## SnCu2Sb (P-6m2, no. 187)
PBE results
volume of the unit cell: 78.79 Å³
number of formula units Z: 1

## Hg3Mo8Se16 (P-3m1, no. 164)
r2SCAN+rVV10 results
cell volume: 602.9 Å³
number of atoms in the cell: 27
volume per atom: 22.33 Å³